Simulation summary

r²SCAN run on CaMg2Ge [P4/nmm] finished: unit-cell volume (8 atoms) = 194.0 Å³
PBE run on SnAs2Se4 [I-4m2] finished: unit-cell volume (Z = 2) = 356.9 Å³
r2SCAN+rVV10 run on V2MnBiPo2 [P-3m1] finished: unit-cell volume (12 atoms) = 297.0 Å³
PET-OMat-S (machine-learned potential) run on Sc4AlN5 [C2/m] finished: unit-cell volume = 219.4 Å³, number of formula units Z = 2
r2SCAN+rVV10 run on La3BiO [Pm-3m] finished: unit-cell volume (Z = 1) = 128.5 Å³
PBE run on K4IF3 [Pm-3m] finished: unit-cell volume = 237.7 Å³, number of formula units Z = 1
r2SCAN+rVV10 run on GaAl3Te6 [P1] finished: unit-cell volume = 315.9 Å³, number of formula units Z = 1
r²SCAN run on G-lanthanum pyrosilicate finished: unit-cell volume (Z = 4) = 631.4 Å³